Simulation summary

PET-OMAD-S+D3(BJ) (machine-learned potential) gives AlNbN2Br2 [Pm] a unit cell volume (Z = 1) of 97.48 Å³.